Computed values

According to HSE, C replacing O (C_O) in a-Si36.36N18.18O45.45 (remark: this method failed its lab check in oxides; a learned potential made the glass; HSE06 spreads holes too much in silica) has a standard deviation of the thermodynamic transition level ε(+2/+1) with respect to the VBM, over sites of 0.68 eV, a standard deviation of the thermodynamic transition level ε(+1/0) with respect to the VBM, over sites of 0.91 eV, a standard deviation of the thermodynamic transition level ε(0/-1) with respect to the VBM, over sites of 0.87 eV, a standard deviation of the thermodynamic transition level ε(-1/-2) with respect to the VBM, over sites of 0.58 eV and a standard deviation of the thermodynamic transition level ε(+1/-1) with respect to the VBM, over sites of 0.76 eV. According to HSE, F replacing O (F_O) in a-Hf33.33O66.67 (remark: this method failed its lab check; a learned potential made the glass; the carrier often lies away from the defect) has a standard deviation of the thermodynamic transition level ε(+1/0) with respect to the VBM, over sites of 0.38 eV.